{"compound": "SrPdCuGa", "space_group": "R3m, no. 160", "method": "r²SCAN", "volume-normalized absorption cross section of a small nanosphere in water (400–700 nm) [μm²/μm³]": 38, "volume-normalized absorption cross section of a small nanosphere in water (700–1350 nm) [μm²/μm³]": 4.0}